Simulation summary

Task: estimate the DFT (r2SCAN) result for Sm₃ZrBi₅ (P6₃/mcm) (remark: 4f moments left out).
Answer: total spin moment per formula unit 0.00 μB

Task: estimate the r2SCAN+rVV10 result for TlIn4Al5F30 (P-1).
Answer: total spin moment per formula unit 0.00 μB

Task: estimate the DFT (LDA) result for NiWO4 (P2/c) (remark: other calculations of this phase find no net moment).
Answer: total spin moment per formula unit 2.00 μB

Task: estimate the DFT (r2SCAN) result for InSn (P6₃/mmc).
Answer: total spin moment per formula unit 0.00 μB

Task: estimate the r2SCAN+rVV10 result for Pb₂TeSe (I4₁/amd).
Answer: total spin moment per formula unit 0.00 μB

Task: estimate the DFT (r2SCAN) result for GaB₄O₆N (P6₃mc).
Answer: total spin moment per formula unit 0.00 μB

Q: What does r2SCAN+rVV10 give for OsRe2I9 (P21/m)?
A: The total spin moment per formula unit is 0.00 μB.

Task: estimate the hybrid DFT (HSE06) result for Li₃Ga₃N₄ (R3m).
Answer: total spin moment per formula unit 0.00 μB

Task: estimate the r2SCAN+rVV10 result for CsLiCl₂ (I4̄m2).
Answer: total spin moment per formula unit 0.00 μB

Task: estimate the DFT (r2SCAN) result for LiLu₂AgMg₈S₁₂ (P2/m).
Answer: total spin moment per formula unit 0.00 μB

Q: What does BLYP give for La₂MnCoGe₂ (P4̄m2) (remark: doubtful; another spin order may be lower)?
A: The total spin moment per formula unit is 1.41 μB.

Task: estimate the r2SCAN+rVV10 result for Ag2W2O7 (P-1).
Answer: total spin moment per formula unit 0.00 μB

Q: What does DFT (LDA) give for WMn2Pt (P4/mmm) (remark: another spin order may be lower)?
A: The total spin moment per formula unit is 1.41 μB.

Q: What does DFT (r2SCAN) give for Ba₅SrO₆ (C2/m)?
A: The total spin moment per formula unit is 0.00 μB.

Task: estimate the DFT (r2SCAN) result for CeThC₂ (R3̄m).
Answer: total spin moment per formula unit 0.00 μB

Task: estimate the r2SCAN+rVV10 result for HoOCl (Pmmn) (remark: 4f moments left out).
Answer: total spin moment per formula unit 0.00 μB